Computed values

Task: estimate the GGA-PBEsol result for Cu3YLa2O6 [No. 12].
Answer: volume of the unit cell 402.8 Å³ and number of formula units Z 2

Q: What does r²SCAN give for RuMnMg2N4 [No. 82]?
A: The volume of the unit cell (16 atoms) is 197.9 Å³ and the volume per atom is 12.37 Å³.

Q: What does GGA-PBEsol give for Cd3PbSe2Te2 [No. 8]?
A: The volume of the unit cell is 415.2 Å³ and the number of formula units Z is 2.

Task: estimate the PBE+D3(BJ) result for Ga2TeSe [No. 186].
Answer: volume of the unit cell 218.0 Å³ and number of formula units Z 2

Q: What does r²SCAN give for Bi2O2Se [No. 139]?
A: The volume of the unit cell (Z = 2) is 186.2 Å³.

Task: estimate the r²SCAN result for ReTi2B2 [No. 127].
Answer: volume of the unit cell (Z = 2) 111.2 Å³ and volume per atom 11.12 Å³

Task: estimate the r²SCAN result for Al15AuCu4La5 [No. 107].
Answer: volume of the unit cell 992.5 Å³ and number of formula units Z 2

Q: What does r²SCAN give for AlCuO2 [No. 119]?
A: The volume of the unit cell is 99.84 Å³ and the number of formula units Z is 2.

Task: estimate the GGA-PBE result for V10SrBa6 [No. 166].
Answer: volume of the unit cell (hexagonal axes) 1553 Å³ and number of atoms in the cell 51

Task: estimate the SevenNet-0 (machine-learned potential) result for SnAu2Ba [No. 166].
Answer: volume of the unit cell (hexagonal axes) 342.1 Å³, number of atoms in the cell 12 and volume per atom 28.51 Å³

Task: estimate the r²SCAN result for Ag2PrSi2 [No. 139].
Answer: volume of the unit cell (10 atoms) 193.2 Å³

Task: estimate the rev-vdW-DF2 result for TiMoTe4 [No. 187].
Answer: volume of the unit cell 156.6 Å³, number of atoms in the cell 6 and volume per atom 26.10 Å³

Q: What does r²SCAN give for NiCaSi2 [No. 63]?
A: The volume of the unit cell (16 atoms) is 275.2 Å³.

Task: estimate the r2SCAN+rVV10 result for SnIn3Tl3I8 [No. 166].
Answer: volume of the unit cell (hexagonal axes, Z = 3) 1958 Å³

Q: What does GGA-PBEsol give for BeLi2SiTe4 [No. 1]?
A: The volume of the unit cell (Z = 2) is 452.0 Å³.

Task: estimate the GAM result for ordered In0.5Ga0.5P0.75As0.25 [No. 42].
Answer: volume of the unit cell (32 atoms) 782.4 Å³

Task: estimate the GGA-PBE result for NiV2 [No. 225].
Answer: volume of the unit cell (Z = 4) 174.3 Å³

Q: What does r²SCAN give for ordered Mg0.5Zn0.5Ga2O4 [No. 216]?
A: The volume of the unit cell (56 atoms) is 582.1 Å³.

Task: estimate the r2SCAN+rVV10 result for C5H15NO7P2 [No. 2].
Answer: volume of the unit cell 507.0 Å³ and number of formula units Z 2

Task: estimate the HSE06 result for rock-salt ScN [No. 225].
Answer: volume of the unit cell (8 atoms) 90.44 Å³

Task: estimate the PET-MAD-S 1.6+D3(BJ) (machine-learned potential) result for cubic perovskite TiCaO3.
Answer: volume of the unit cell 56.55 Å³ and number of formula units Z 1

Task: estimate the r²SCAN result for Tb2GaSe [Cmcm].
Answer: volume of the unit cell (Z = 4) 384.0 Å³ and volume per atom 24.00 Å³

Task: estimate the GGA-PBEsol result for Hg5SeTe4 [Cm].
Answer: volume of the unit cell 668.3 Å³, number of formula units Z 2 and volume per atom 33.41 Å³

Task: estimate the r2SCAN+U+rVV10 result for Fe3BiO6 [No. 6].
Answer: volume of the unit cell (30 atoms) 402.3 Å³

Q: What does r2SCAN+rVV10 give for TiPbO4 [No. 61]?
A: The volume of the unit cell (Z = 8) is 549.1 Å³.

Task: estimate the HSEsol result for C15 Fe2Lu.
Answer: volume of the unit cell 392.9 Å³ and number of atoms in the cell 24

Q: What does LDA give for ordered In0.5Ga0.5As [No. 8]?
A: The volume of the unit cell (16 atoms) is 397.5 Å³.

Q: What does MACE-MPA-0 (machine-learned potential) give for Ti3Zr2N5 [No. 166]?
A: The volume of the unit cell (hexagonal axes) is 318.7 Å³ and the number of formula units Z is 3.

Q: What does GGA-PBE give for ordered Ge0.25Si0.75 [No. 115]?
A: The volume of the unit cell is 84.68 Å³, the number of atoms in the cell is 4 and the volume per atom is 21.17 Å³.

Q: What does PET-OMat-S (machine-learned potential) give for MgSe2 [C2/m]?
A: The volume of the unit cell (6 atoms) is 151.0 Å³ and the volume per atom is 25.17 Å³.

Q: What does PET-OMat-S (machine-learned potential) give for Ni2PdPtSi2 [No. 99]?
A: The volume of the unit cell (6 atoms) is 77.14 Å³.

Task: estimate the RPBE result for beta-Si3N4 [No. 176].
Answer: volume of the unit cell 149.9 Å³ and number of formula units Z 2